{"formula": "a-Te₄₂Ge₃₆Se₂₂", "xc": "r²SCAN+rVV10", "remark": "a learned potential made the glass", "harmonic heat capacity (500 K) [J/(g K)]": 0.253, "harmonic heat capacity (600 K) [J/(g K)]": 0.254}
{"formula": "Hf2PdGa", "sg": "P4/mmm", "xc": "r²SCAN", "mean Bader basin volume (Hf) [Å³]": 15.4, "mean Bader basin volume (Pd) [Å³]": 20.6, "mean Bader basin volume (Ga) [Å³]": 20.0}